Simulation summary

amorphous In90Zn10 oxide was studied in r²SCAN+rVV10 (remark: a learned potential made the glass), where its density ρ equals 6.67 g/cc.

Within HSE06 with spin-orbit coupling where it matters, averaged at 300 K, over all directions, Hg₂CdZnS₄ in I-4, No. 82 (carriers: both) is found to have an average hole effective mass (HSE06) of 0.85 m_0.

Within r²SCAN+rVV10 with HSE06 band edges, a F_{S} center in RbPaS₃ in Pm-3m, No. 221 is found to have a PL FWHM (300 K, hole capture, initial charge 0) of 0.33 eV.

The (100) facet of Ga₃AlBAs₅ in Imm2, No. 44 (7.7 Å film) was studied in HSE06 hybrid DFT, where its theoretical smallest direct gap equals 1.415 eV.

Within r2SCAN meta-GGA, Nb₂CrRh₉ in P4/mmm, No. 123 is found to have an average atomic basin volume of niobium from Bader analysis of 11.8 Å^3, an average atomic basin volume of chromium from Bader analysis of 9.8 Å^3 and an average atomic basin volume of rhodium from Bader analysis of 15.2 Å^3.

Within HSE06 hybrid DFT, MgZrN2 in P3m1 is found to have a theoretical band gap of 3.33 eV.

LaCuSnS3 in P21/m (-1% biaxial strain in the (001) plane) was studied in DFT (PBEsol) (remark: without LO-TO splitting), where its maximum zone-center phonon frequency (no LO-TO splitting) equals 295 cm⁻¹.

Conduction electrons in Ba₃La₄O₉ in R3, No. 146 was studied in HSE06 + spin-orbit coupling, where its Seebeck coefficient at 300 K and a carrier concentration of 1e+18 cm⁻³ equals -417 μV K⁻¹, its Seebeck coefficient at 300 K and a carrier concentration of 1e+19 cm⁻³ equals -225 μV K⁻¹ and its Seebeck coefficient at 300 K and a carrier concentration of 1e+20 cm⁻³ equals -76 μV K⁻¹.

manganese(II) metasilicate in C2/c, No. 15 was studied in r²SCAN+U+rVV10, where its incompressibility equals 83 GPa. Experimentally, MnSiO3 (C2/c) has a bulk modulus of 88 GPa (clinopyroxene HP-C2/c, high-pressure phase).

CsRbPb₂F₆ in Pm, No. 6 was studied in DFT (PBEsol) (remark: doubtful), where its directional harmonic mean hole mass ⟨1/m_h*⟩⁻¹ equals 1.815 m_0.

Within r²SCAN+U, chromium(III) tantalate in I4₁md, No. 109 is found to have a nearest-neighbour bond length d(Ta–O) of 1.92 Å and a nearest-neighbour bond length d(Cr–O) of 1.98 Å.

The O 1s level in α-PbO2-type tin(IV) oxide in Pbcn, No. 60 (reference: IrO2, in space group 136) was studied in r2SCAN meta-GGA, where its binding energy below the valence band edge equals 528.16 eV, its chemical shift of the core level equals -1.84 eV, its initial-state contribution to the core-level shift equals -3.49 eV and its final-state contribution to the CLS equals 1.65 eV.

Within r²SCAN+rVV10, La₁₀Al₅Br₄ in I4/mcm, No. 140 is found to have a ρλ figure of merit along the worst transport axis of 109 ×10⁻¹⁶ Ω m² and a spin polarization of the current of 5 %.

Within r²SCAN+rVV10, R-3m YOF(0001) on Fm-3m CaO(100) is found to have an ideal work of separation (W_sep) of 0.720 J/m^2, a shortest distance across the interface of 2.30 Å and an interface dipole (ID) of 0.555 eV.

Within r2SCAN meta-GGA, MoRh₄Pt₂ in P1, No. 1 is found to have a g(E_F) of 0.84 per eV per atom.

Within r²SCAN+U, BaCaNiF₇ in P2₁/c, No. 14 is found to have a theoretical minimum vertical gap between the valence and conduction bands of 1.49 eV.

Within r²SCAN+U shifted to the HSE06 gap, CoInF₅ in C2/c, No. 15 is found to have a static index of refraction (electronic only) of 1.51, an optical permittivity ε_opt of 2.29, a refractive index at a wavelength of 589 nm of 1.53, a long-wavelength birefringence of 0.018, a birefringence at 589 nm of 0.021 and a V_d of 55.

Pt₂Al₃ in P-3m1, No. 164 was studied in r2SCAN meta-GGA, where its volume equals 15.9 Å^3/atom.

Ni2CoSe6 in C2/m was studied in r²SCAN+rVV10, where its ρλ figure of merit along the worst transport axis equals 56.5 ×10⁻¹⁶ Ω m².

PbSn₅Se₆ in C2/m, No. 12 was studied in MACE-MPA-0 (machine-learned potential), where its Voigt–Reuss–Hill shear modulus equals 19.73 GPa, its VRH-averaged elastic modulus E equals 51.83 GPa, its isotropic Poisson ratio (VRH) equals 0.313, its v_L (polycrystal) equals 3.397 km s⁻¹, its isotropic aggregate V_S equals 1.772 km s⁻¹ and its elastic Debye temperature θ_D equals 194.2 K.

Sr₂Pd₆Ge in C2/m, No. 12 was studied in r2SCAN meta-GGA, where its theoretical band gap equals 0.00 eV.

Within r²SCAN + spin-orbit coupling, RhSnS in P2₁/c, No. 14 (remark: The undoped crystal's own electrons and holes change the coefficient by 10 μV/K or more up to 10¹⁸ per cm³ at 300 K, up to 10¹⁹ at 600 K and up to 10²⁰ at 900 K, and the second set's often at heavier doping and lower temperature too. Those values hang on the gap, and on giving electrons and holes the same relaxation time. r2SCAN usually makes a gap too narrow. HSE06 gives these bands a gap of 0.53 eV) is found to have a Seebeck coefficient at zero doping and T = 300 K of 342 μV K⁻¹, a Seebeck coefficient at zero doping and T = 600 K of 194 μV K⁻¹ and a Seebeck coefficient at zero doping and T = 900 K of 136 μV K⁻¹.

Within r2SCAN meta-GGA, silver bismuth sulphide in I4₁/amd, No. 141 is found to have an energy above the convex hull of 41 meV atom⁻¹, a cohesive energy of 3.04 eV/atom, a density ρ of 7.04 g/cc and a formation enthalpy with spin-orbit coupling of -0.203 eV/atom. When AgBiS2 (matildite, P-3m1) is measured, the density is 6.9 g/cm³ (specific gravity of mineral). When AgBiS2 (phase not stated) is measured, the formation enthalpy is -118.6 kJ/mol (298 K, EMF).

Within r2SCAN meta-GGA, Ca₂Pt₄Ga₃Al in P-4m2, No. 115 is found to have an absorption cross section per unit volume of a small sphere in water from 400 to 700 nm of 28 μm²/μm³ and an absorption cross section per unit volume of a small sphere in water from 700 to 1350 nm of 4.1 μm²/μm³.

Within r2SCAN meta-GGA, Sr₂Ru₂Si₂C in C2/m, No. 12 is found to have a second-order elastic constant C46 of 2.3 GPa.

the R-3m PtCoO₂(0001)/P6₃/mmc SrAgP(0001) contact was studied in r²SCAN+rVV10 with HSE06 band edges (remark: this method failed a lab check: a barrier's change between two metals on one substrate), where its Schottky barrier to the conduction band equals 1.09 eV and its Schottky barrier to the valence band equals -0.15 eV.

Within HSE06 hybrid DFT, InAu₂Sb in Pm, No. 6 (remark: doubtful: it relaxed to a cell whose proportions differ from the given one's by over 8%) is found to have an incompressibility of 80 GPa.

KVO₂(SO₄)·3H₂O in P2₁, No. 4 was studied in HSE06 hybrid DFT, where its theoretical band gap equals 4.68 eV.

Within r2SCAN meta-GGA, Y₂Ni₄PdGa₃ in P-4m2, No. 115 is found to have an absorption cross section per unit volume of a small sphere in water from 400 to 700 nm of 19 μm²/μm³ and an absorption cross section per unit volume of a small sphere in water from 700 to 1350 nm of 5.4 μm²/μm³.

SrMgCo₂Ge₂ in P-3m1, No. 164 was studied in r2SCAN meta-GGA, where its g(E_F) equals 0.50 per eV per atom.

Within r²SCAN+rVV10 with HSE06 band edges, a film of indium(101) on fluorite-structured lead fluoride (111) is found to have a Schottky barrier to the conduction band of 1.75 eV.

SrZnSi in P63/mmc was studied in r2SCAN meta-GGA, where its Sr-4d N(E_F) per eV per Sr atom equals 0.28, its Zn-3d N(E_F) per eV per Zn atom equals 0.005 and its Si-3p N(E_F) per eV per Si atom equals 0.13.